DFT results

Compound, Symmetry, Theory, Remark, Highest Γ-point phonon frequency [1/cm]
Y2Se3, R-3c, B3PW91, without LO-TO splitting, 201
SnInZnMg, P3m1, HSE06, without LO-TO splitting, 199
Si3Sn, C2/m, r²SCAN, without LO-TO splitting, 476
Al3Cu2Ti, P4/mmm, PBEsol, without LO-TO splitting, 316